When Ta substituting for W (6-fold site) in HfW2 (P63/mmc) (1 in 24) is calculated with r2SCAN, the density of states N(E) averaged over approximately EF ± 0.4 eV is 0.496 states/eV per atom.
We ran r²SCAN with HSE06 band edges on Zr on Y's site in LaYZn2As2O2 (P4mm) and found that its emission bandwidth at room temperature for hole capture by a center of charge 0 is 0.36 eV.
When MoC (Pm-3m) is calculated with r2SCAN, the E_f is 0.72 eV/atom. In the lab, MoC (phase not stated) shows a formation enthalpy of -8.368 kJ/mol, or -0.04336 eV/atom (298 K).
When Rb₄Mn₃F₁₀ (I4/mmm) is calculated with HSE06, the theoretical band gap Eg is 5.19 eV.
We ran r2SCAN on Cr₂ZrTaO₈ (Cmmm) and found that its magnetic moment on the chromium atom is 2.15 Bohr magnetons.
We ran r²SCAN+rVV10 on SnS₂ (R3̄m) and found that its electric field gradient (EFG) Vzz at tin nuclei is 1.07 ×10²¹ V/m², its ηQ(Sn) is 0.00, its electric field gradient (EFG) Vzz at sulfur nuclei is -5.21 ×10²¹ V/m², its ηQ(S) is 0.00, its magnitude of CQ(S) is 8.74 MHz and its highest NQR transition frequency for S is 4.37 MHz.
We ran r2SCAN on Y₅AgSi₂ (I4/mcm) and found that its ρ × λ (worst axis) is 35.6 ×10⁻¹⁶ Ω m².
When Cu3AsSeS3 (Cm) is calculated with r2SCAN, the CIELAB lightness L* is 62, the CIELAB a* (+ red, − green) is 2, the b* is -5 and the C* value in CIELAB color space is 5.
We ran PBEsol on LiScSn₂O₆ (R3) ([0001] axis strained uniaxially by -2.4%) (remark: without LO-TO splitting) and found that its highest-frequency Γ mode without LO–TO splitting is 680 cm-1.
When hydrogen at an interstitial site in AgCu₂TaTe₂Se₂ (Cmm2) is calculated with the study of a defect in HSE06 (with r²SCAN's lattice and size correction), the depth of the defect donor level from the conduction band edge (HSE06 hybrid functional) is 1.19 eV, the EA − E_VBM of the defect (HSE06) is 0.74 eV, the distance of the deepest charge transition level from the closer band edge, calculated with HSE06 is 0.74 eV and the H⁺ interstitial formation energy at the valence band edge with respect to gas-phase H₂ (HSE06 hybrid functional) is 1.53 eV.
We ran r²SCAN+rVV10 on the Re (0001)–TaN-terminated Ta₂N (112̄1) interface and found that its work of separation (WoS) is 4.71 J m⁻², its effective work of adhesion min(W_sep, 2γ_metal) is 4.71 J m⁻², its angle of contact is 62.1 ° and its separation between the metal and substrate slabs is 2.22 Å.
When ordered Sc₀.₂In₀.₆Ga₀.₂N (R3m) (under biaxial strain of -2.25% in the (0001) plane) is calculated with HSE06, the theoretical min. direct gap is 1.486 eV, the strain energy per atom is 14.54 meV per atom and the average of the two in-plane principal stresses (tension taken as positive) is -7.374 GPa.